First-principles data

According to DFT (r2SCAN), SrMgNiZn2 (Imm2) has an ε″ (interband, 0.5 eV) of 114, an ε″ (interband, 0.75 eV) of 59, an ε″ (interband, 1 eV) of 33, an ε″ (interband, 1.25 eV) of 23, an ε″ (interband, 1.5 eV) of 16 and an ε″ (interband, 2 eV) of 14.

At the DFT (r2SCAN) level, Ba3Pt3Ga (C2/m) shows a n(Ga 4p) per atom summed over filled states of 2.4 and an occupied Ga 4p band center relative to the Fermi level of -3.07 eV.

At the r2SCAN+rVV10 level, Na3AgO2(001) with a hexagonal GaN(11-20) overlayer shows an ideal work of separation of 1.60 J/m^2, a closest atomic contact across the interface of 1.92 Å and an interface dipole (ID) of 3.62 eV.

According to r2SCAN+rVV10, In2TlK3Cl6 (C2/m) has a nearest-neighbour bond length d(K–Cl) of 3.10 Å, a nearest-neighbour bond length d(In–Cl) of 3.18 Å and a nearest-neighbour bond length d(Tl–Cl) of 3.20 Å.

At the hybrid DFT (HSE06) level, K5TaO5 (C2/c) shows a calculated smallest valence-to-conduction band separation at the same k-point of 4.14 eV, a calculated SOC-corrected band gap of 4.13 eV and a calculated Eg^dir (with SOC) of 4.14 eV.

According to DFT (PBEsol), PtAuMg2 (R-3m) has a density of states within about 0.4 eV of the Fermi energy of 0.392 states/eV per atom.

According to r2SCAN+rVV10 with HSE06 band edges, Co at the Cd position in Cd3TeS2 (Fdd2) (Wyckoff site 16b, x = 0.02, y = 0.08, z = 0.51, growth conditions minimizing the defect formation energy) (remark: further charges may be stable) has a defect formation energy E^f for a mid-gap Fermi level of 0.27 eV.

At the hybrid DFT (HSE06) level, Mn substituting for Ir in NaMgIrH6 (F-43m) (1 in 4) shows a ΔE_sub of 3.69 eV.

According to DFT (r2SCAN), PdK2CsF5 (P4/mbm) has a K0 of 32 GPa.

At the DFT (r2SCAN) level, BaCaC4N4S4 (C2) shows a lowest q = 0 optical phonon frequency ν_opt (minus sign if imaginary) of 37.91 1/cm.

At the N12 level, Ba2SH2 (I4/mmm) shows an enthalpy of formation of -0.93 eV atom⁻¹.

According to HSE06+D3, MoN16S15F48 (Cm) has an average volume per atom of 15.8 Å3/atom.

At the DFT (r2SCAN) level, HfCeSbO6 (P312) (temperature: 300) shows a four-phonon scattering rate of heat-carrying phonons normalized to their total rate at 300 K (Boltzmann equation, r2SCAN functional) of 4.1 % and a phonon mean free path at 50% cumulative lattice thermal conductivity at 300 K (BTE, r2SCAN) of 42.0 nm.

According to DFT (r2SCAN), Y2ZnAl3 (P63/mmc) has an enthalpy of formation of -0.51 eV atom⁻¹.

According to r2SCAN+rVV10, the (010) Ni5TaTeSe surface (Cmmm) (NSP calculation) has a surface energy of 0.27 J/m^2.

At the DFT (r2SCAN) level, beta-GaNaO2 shows an average Na Bader charge of 0.87 e, an average Ga Bader charge of 1.91 e and an average O Bader charge of -1.39 e.

At the DFT (r2SCAN) level, CaIrAl6 (P4/mmm) shows a product of resistivity and electron mean free path along the least favourable axis of 21.5 ×10⁻¹⁶ Ω m².

At the r2SCAN+SOC level, Ir6CoFe (P4/mmm) shows a magnetic anisotropy constant K of 1.71 MJ/m³ and an E_MCA of 0.58 meV per magnetic atom.

At the r2SCAN+U level, MnLuF5 (C2/c) shows an enthalpy of formation of -3.68 eV atom⁻¹.

According to optB86b-vdW, Al2FeB2 (P4/mbm) has an enthalpy of formation of -0.23 eV atom⁻¹.

According to hybrid DFT (HSE06), Ag2Ba3Te4 (C2/m) has a high-frequency relative permittivity of 6.80, a refractive index of 2.61, a n_max − n_min of 0.059, a below-gap reflectance of 0.199 and an electronic polarizability αe of 48.8 Å³ per formula unit.

According to r2SCAN with HSE06 band edges, H in an interstitial position in ZnAgPO4 (P2_1/c) has a (1+/1-) charge transition level above the VBM of 2.68 eV and a (1+/1-) charge transition level below the CBM of 0.91 eV.

According to DFT (r2SCAN), Ba3Al5 (P63/mmc) has a ⟨V_Bader⟩(Ba) of 30.0 Å^3 and a ⟨V_Bader⟩(Al) of 28.9 Å^3.

According to r2SCAN with HSE06 band edges, Ni at the Mg position in anti-bixbyite Mg3P2 (remark: further charges may be stable) has a number of unpaired electrons in the +1 charge state of 3, a number of unpaired electrons in the 0 charge state of 2 and a number of unpaired electrons in the -1 charge state of 1.